formula; symmetry; functional; unit cell volume (Z = 4) [Å³]
tetragonal AuAlTe2; I-42d, no. 122; PET-OMat-S+D3(BJ) (machine-learned potential); 473.4